Calculated properties

At the DFT-r2SCAN level, V5Ru2 (space group C2/m) shows a plasma energy ħω_p of 5.02 eV, a √⟨v_F²⟩ of 4.60 ×10⁵ m/s, a ρλ of 9.83 ×10⁻¹⁶ Ω m², a min. plasma freq. of 4.85 eV, a largest principal plasma frequency of 5.16 eV and a ρλ along the most favorable axis of 9.43 ×10⁻¹⁶ Ω m².

According to r²SCAN+rVV10, CaC18 (space group P-62m) has a plasma energy ħω_p of 4.38 eV, a √⟨v_F²⟩ of 7.29 ×10⁵ m/s, a ρλ of 19.1 ×10⁻¹⁶ Ω m², a min. plasma freq. of 0.27 eV, a largest principal plasma frequency of 5.36 eV and a ρλ along the most favorable axis of 12.8 ×10⁻¹⁶ Ω m².

According to DFT-r2SCAN, Y2ScNi9 (space group R-3m) has a plasma energy ħω_p of 2.83 eV, a √⟨v_F²⟩ of 2.51 ×10⁵ m/s, a ρλ of 16.8 ×10⁻¹⁶ Ω m², a min. plasma freq. of 2.45 eV, a largest principal plasma frequency of 3.00 eV and a ρλ along the most favorable axis of 15.6 ×10⁻¹⁶ Ω m².

According to DFT-r2SCAN, Co2Rh4GaAl (space group P4/mmm) has a plasma energy ħω_p of 4.16 eV, a √⟨v_F²⟩ of 5.66 ×10⁵ m/s, a ρλ of 24.1 ×10⁻¹⁶ Ω m², a min. plasma freq. of 4.04 eV, a largest principal plasma frequency of 4.22 eV and a ρλ along the most favorable axis of 23.3 ×10⁻¹⁶ Ω m².

According to DFT-r2SCAN, CaAg2 (space group Imma) has a plasma energy ħω_p of 5.11 eV, a √⟨v_F²⟩ of 8.16 ×10⁵ m/s, a ρλ of 16.0 ×10⁻¹⁶ Ω m², a min. plasma freq. of 4.58 eV, a largest principal plasma frequency of 5.74 eV and a ρλ along the most favorable axis of 12.6 ×10⁻¹⁶ Ω m².

At the DFT-r2SCAN level, La3NiCu2 (space group Pnma) shows a plasma energy ħω_p of 2.03 eV, a √⟨v_F²⟩ of 2.04 ×10⁵ m/s, a ρλ of 26.4 ×10⁻¹⁶ Ω m², a min. plasma freq. of 1.75 eV, a largest principal plasma frequency of 2.22 eV and a ρλ along the most favorable axis of 23.2 ×10⁻¹⁶ Ω m².

At the DFT-r2SCAN level, YbCo2Si2 (space group I4/mmm) shows a plasma energy ħω_p of 3.68 eV, a √⟨v_F²⟩ of 2.86 ×10⁵ m/s, a ρλ of 14.3 ×10⁻¹⁶ Ω m², a min. plasma freq. of 3.15 eV, a largest principal plasma frequency of 4.56 eV and a ρλ along the most favorable axis of 9.99 ×10⁻¹⁶ Ω m².

According to r²SCAN+rVV10, Y6InGe2Se3 (space group C2/m) has a plasma energy ħω_p of 2.04 eV, a √⟨v_F²⟩ of 3.40 ×10⁵ m/s, a ρλ of 44.1 ×10⁻¹⁶ Ω m², a min. plasma freq. of 1.57 eV, a largest principal plasma frequency of 2.24 eV and a ρλ along the most favorable axis of 36.2 ×10⁻¹⁶ Ω m².

At the DFT-r2SCAN level, Sr2Ir4Ge3Sb (space group P-4m2) shows a plasma energy ħω_p of 3.54 eV, a √⟨v_F²⟩ of 4.59 ×10⁵ m/s, a ρλ of 19.3 ×10⁻¹⁶ Ω m², a min. plasma freq. of 1.98 eV, a largest principal plasma frequency of 4.10 eV and a ρλ along the most favorable axis of 14.6 ×10⁻¹⁶ Ω m².

At the DFT-r2SCAN level, HfNiPt6 (space group P4/mmm) shows a plasma energy ħω_p of 4.18 eV, a √⟨v_F²⟩ of 3.26 ×10⁵ m/s, a ρλ of 10.6 ×10⁻¹⁶ Ω m², a min. plasma freq. of 3.80 eV, a largest principal plasma frequency of 4.86 eV and a ρλ along the most favorable axis of 7.98 ×10⁻¹⁶ Ω m².

According to DFT-r2SCAN, ordered Hf0.25Zr0.75W2 (space group R3m) has a plasma energy ħω_p of 4.51 eV, a √⟨v_F²⟩ of 6.11 ×10⁵ m/s, a ρλ of 16.2 ×10⁻¹⁶ Ω m², a min. plasma freq. of 4.46 eV, a largest principal plasma frequency of 4.53 eV and a ρλ along the most favorable axis of 16.0 ×10⁻¹⁶ Ω m².

At the DFT-r2SCAN level, Ti2Pd3Zn (space group P4mm) shows a plasma energy ħω_p of 3.19 eV, a √⟨v_F²⟩ of 3.25 ×10⁵ m/s, a ρλ of 17.8 ×10⁻¹⁶ Ω m², a min. plasma freq. of 2.23 eV, a largest principal plasma frequency of 3.58 eV and a ρλ along the most favorable axis of 14.7 ×10⁻¹⁶ Ω m².

At the r²SCAN+U level, A-site-ordered perovskite GdCu3Mn4O12 shows a plasma energy ħω_p of 2.04 eV, a √⟨v_F²⟩ of 3.39 ×10⁵ m/s, a ρλ of 42.3 ×10⁻¹⁶ Ω m² and a spin polarization of the current of 100 %.

According to DFT-r2SCAN, Y2Fe2Co15 (space group R-3m) has a plasma energy ħω_p of 3.66 eV, a √⟨v_F²⟩ of 3.14 ×10⁵ m/s, a ρλ of 17.0 ×10⁻¹⁶ Ω m², a min. plasma freq. of 3.60 eV, a largest principal plasma frequency of 3.77 eV and a ρλ along the most favorable axis of 16.5 ×10⁻¹⁶ Ω m².

According to r²SCAN+rVV10, Y6Se5 (space group C2/m) has a plasma energy ħω_p of 2.61 eV, a √⟨v_F²⟩ of 3.59 ×10⁵ m/s, a ρλ of 27.8 ×10⁻¹⁶ Ω m², a min. plasma freq. of 2.52 eV, a largest principal plasma frequency of 2.77 eV and a ρλ along the most favorable axis of 26.1 ×10⁻¹⁶ Ω m².

According to DFT-r2SCAN, SrCoRuP2 (space group I-4m2) has a plasma energy ħω_p of 3.44 eV, a √⟨v_F²⟩ of 4.82 ×10⁵ m/s, a ρλ of 21.7 ×10⁻¹⁶ Ω m², a min. plasma freq. of 2.04 eV, a largest principal plasma frequency of 3.96 eV and a ρλ along the most favorable axis of 16.8 ×10⁻¹⁶ Ω m².

According to DFT-r2SCAN, Y3Ni2Ir7 (space group R-3m) has a plasma energy ħω_p of 3.03 eV, a √⟨v_F²⟩ of 2.58 ×10⁵ m/s, a ρλ of 14.8 ×10⁻¹⁶ Ω m², a min. plasma freq. of 2.82 eV, a largest principal plasma frequency of 3.12 eV and a ρλ along the most favorable axis of 13.7 ×10⁻¹⁶ Ω m².

According to r²SCAN+rVV10, niobium(IV) telluride (space group P63/mmc) has a plasma energy ħω_p of 1.49 eV, a √⟨v_F²⟩ of 2.77 ×10⁵ m/s, a ρλ of 64.8 ×10⁻¹⁶ Ω m², a min. plasma freq. of 0.97 eV, a largest principal plasma frequency of 1.69 eV and a ρλ along the most favorable axis of 51.5 ×10⁻¹⁶ Ω m².

According to DFT-r2SCAN, Chevrel phase YbMo6Se8 has a plasma energy ħω_p of 1.10 eV, a √⟨v_F²⟩ of 0.96 ×10⁵ m/s, a ρλ of 50.1 ×10⁻¹⁶ Ω m², a min. plasma freq. of 0.96 eV, a largest principal plasma frequency of 1.33 eV and a ρλ along the most favorable axis of 35.1 ×10⁻¹⁶ Ω m².

According to DFT-r2SCAN, Rh4AlSi3 (space group R3) has a plasma energy ħω_p of 3.05 eV, a √⟨v_F²⟩ of 2.76 ×10⁵ m/s, a ρλ of 15.5 ×10⁻¹⁶ Ω m², a min. plasma freq. of 3.00 eV, a largest principal plasma frequency of 3.14 eV and a ρλ along the most favorable axis of 14.6 ×10⁻¹⁶ Ω m².

According to r²SCAN+rVV10, Ca2PdIn (space group R3m) has a plasma energy ħω_p of 3.54 eV, a √⟨v_F²⟩ of 4.14 ×10⁵ m/s, a ρλ of 18.5 ×10⁻¹⁶ Ω m², a min. plasma freq. of 1.95 eV, a largest principal plasma frequency of 4.10 eV and a ρλ along the most favorable axis of 14.7 ×10⁻¹⁶ Ω m².

According to r²SCAN+rVV10, BaPtTe (space group P-6m2) has a plasma energy ħω_p of 1.39 eV, a √⟨v_F²⟩ of 6.50 ×10⁵ m/s, a ρλ of 176 ×10⁻¹⁶ Ω m², a min. plasma freq. of 0.60 eV, a largest principal plasma frequency of 1.65 eV and a ρλ along the most favorable axis of 128 ×10⁻¹⁶ Ω m².

According to DFT-r2SCAN, FePd5Cu2 (space group Fmm2) has a plasma energy ħω_p of 4.41 eV, a √⟨v_F²⟩ of 4.39 ×10⁵ m/s, a ρλ of 13.7 ×10⁻¹⁶ Ω m², a min. plasma freq. of 3.94 eV, a largest principal plasma frequency of 4.80 eV and a ρλ along the most favorable axis of 11.6 ×10⁻¹⁶ Ω m².

At the DFT-r2SCAN level, La2CuGe3 (space group Fmmm) shows a plasma energy ħω_p of 2.56 eV, a √⟨v_F²⟩ of 4.24 ×10⁵ m/s, a ρλ of 34.2 ×10⁻¹⁶ Ω m², a min. plasma freq. of 2.36 eV, a largest principal plasma frequency of 2.77 eV and a ρλ along the most favorable axis of 30.7 ×10⁻¹⁶ Ω m².

At the DFT-r2SCAN level, V4WPt5 (space group P4/mmm) shows a plasma energy ħω_p of 3.88 eV, a √⟨v_F²⟩ of 3.29 ×10⁵ m/s, a ρλ of 13.0 ×10⁻¹⁶ Ω m², a min. plasma freq. of 2.87 eV, a largest principal plasma frequency of 4.29 eV and a ρλ along the most favorable axis of 10.7 ×10⁻¹⁶ Ω m².

According to DFT-r2SCAN, Y2PtAg3 (space group Pmm2) has a plasma energy ħω_p of 4.51 eV, a √⟨v_F²⟩ of 5.28 ×10⁵ m/s, a ρλ of 13.8 ×10⁻¹⁶ Ω m², a min. plasma freq. of 3.47 eV, a largest principal plasma frequency of 5.39 eV and a ρλ along the most favorable axis of 10.2 ×10⁻¹⁶ Ω m².

According to DFT-r2SCAN, Hf3Ni6P5 (space group Pmmn) has a plasma energy ħω_p of 2.76 eV, a √⟨v_F²⟩ of 3.14 ×10⁵ m/s, a ρλ of 21.8 ×10⁻¹⁶ Ω m², a min. plasma freq. of 2.22 eV, a largest principal plasma frequency of 3.54 eV and a ρλ along the most favorable axis of 13.9 ×10⁻¹⁶ Ω m².

According to DFT-r2SCAN, Pd2AuZn6 (space group P-62m) has a plasma energy ħω_p of 6.77 eV, a √⟨v_F²⟩ of 9.53 ×10⁵ m/s, a ρλ of 11.4 ×10⁻¹⁶ Ω m², a min. plasma freq. of 5.59 eV, a largest principal plasma frequency of 7.29 eV and a ρλ along the most favorable axis of 10.7 ×10⁻¹⁶ Ω m².

According to DFT-r2SCAN, Y3Mg3PdGe2 (space group P-62m) has a plasma energy ħω_p of 2.36 eV, a √⟨v_F²⟩ of 4.13 ×10⁵ m/s, a ρλ of 41.2 ×10⁻¹⁶ Ω m², a min. plasma freq. of 1.63 eV, a largest principal plasma frequency of 3.37 eV and a ρλ along the most favorable axis of 23.1 ×10⁻¹⁶ Ω m².

According to r²SCAN+rVV10, gadolinium polonide (space group P-6m2) has a plasma energy ħω_p of 1.42 eV, a √⟨v_F²⟩ of 4.48 ×10⁵ m/s, a ρλ of 116 ×10⁻¹⁶ Ω m², a min. plasma freq. of 1.31 eV, a largest principal plasma frequency of 1.62 eV and a ρλ along the most favorable axis of 93.2 ×10⁻¹⁶ Ω m².

According to DFT-r2SCAN, WMo2NiB3 (space group Cmcm) has a plasma energy ħω_p of 3.92 eV, a √⟨v_F²⟩ of 4.26 ×10⁵ m/s, a ρλ of 14.8 ×10⁻¹⁶ Ω m², a min. plasma freq. of 3.57 eV, a largest principal plasma frequency of 4.10 eV and a ρλ along the most favorable axis of 13.5 ×10⁻¹⁶ Ω m².

According to DFT-r2SCAN, Ca2AgIn (space group Pmma) has a plasma energy ħω_p of 5.28 eV, a √⟨v_F²⟩ of 7.14 ×10⁵ m/s, a ρλ of 13.9 ×10⁻¹⁶ Ω m², a min. plasma freq. of 5.12 eV, a largest principal plasma frequency of 5.40 eV and a ρλ along the most favorable axis of 11.9 ×10⁻¹⁶ Ω m².